{"formula": "intermetallic SrMgAu2Zn2", "sg": "P-3m1", "xc": "r²SCAN", "Re εr at 633 nm wavelength": -8.5, "absorptive part ε2 of the complex permittivity for 633 nm light": 13}